Calculated properties

Q: What does r2SCAN+rVV10 shifted to the HSE06 gap give for Hg2CdTe2S (Cmc21)?
A: The refractive index at long wavelengths is 3.04, the electronic permittivity is 9.23, the refractive index at 589 nm is 3.15, the birefringence at long wavelengths is 0.064, the birefringence at 589 nm is 0.016 and the onset of direct absorption at 1 per μm is 0.72 eV.

Task: estimate the r2SCAN+U+rVV10 result for K4VBr6 (R-3c).
Answer: volume 31 Å³ per atom

Q: What does r2SCAN meta-GGA give for YMgAg (P-62m)?
A: The plasma energy (a) is 3.3 eV and the plasma energy (c) is 4.8 eV.

Q: What does PET-OMAD-S (machine-learned potential) give for Mg2CdTe3 (Cmc21)?
A: The formation energy is -0.7 eV per atom.

Q: What does r2SCANh give for Zn3BeS4 (R3m)?
A: The electronic permittivity is 5.10, the lowest optical vibration at Γ is 61 cm⁻¹ and the highest vibration at Γ, with the longitudinal shift is 628 cm⁻¹.

Q: What does r2SCAN meta-GGA give for Sr2CaAu4Zn3 (P-4m2)?
A: The width of hyperbolic range is 0.00 eV and the mean interband ε2 from 800 to 2500 nm is 43.

Q: What does r2SCAN meta-GGA give for SrCa2Mg2In2 (R-3m)?
A: The states at the Fermi level per eV per atom of its element (Sr 4d) is 0.22, the states at the Fermi level per eV per atom of its element (Ca 3d) is 0.31, the states at the Fermi level per eV per atom of its element (In 5s) is 0.003 and the states at the Fermi level per eV per atom of its element (In 5p) is 0.26.

Q: What does r2SCAN meta-GGA give for Li3Y2BiSe6 (C2/m)?
A: The hole mass (at 5° from a) is 0.68 m_e, the hole mass (along b) is 1.1 m_e and the hole mass (at 5° from the normal to the ab plane) is 1.7 m_e.